rhombohedral PtSeS [R3m]
functional: r²SCAN+rVV10
magnetic moment: 0.00 μB/formula unit

monoclinic W4O11I2 [C2/c]
functional: r²SCANh
magnetic moment: 0.00 μB/formula unit

tetragonal CaPdAlSi2 [I-4m2]
functional: r²SCAN
magnetic moment: 0.00 μB/formula unit

Cr7Pb [I4/mmm]
functional: r²SCAN
remark: doubtful: it relaxed to a cell whose proportions differ from the given one's by over 8%; another spin order may be lower
magnetic moment: 12.12 μB/formula unit